P4/nmm LaOBr(001) on Im-3m Nb(110) by r2SCAN+rVV10 (remark: this method missed its lab check) → static permittivity of the film's bulk crystal along the normal 11.1, electronic permittivity of the film's bulk crystal along the normal 4.27
Ca(OH)2 (0001) (P-3m1) on an Ir (111) (Fm-3m) substrate by r2SCAN+rVV10 (remark: this method missed its lab check) → static permittivity of the film's bulk crystal along the normal 4.34, electronic permittivity of the film's bulk crystal along the normal 2.49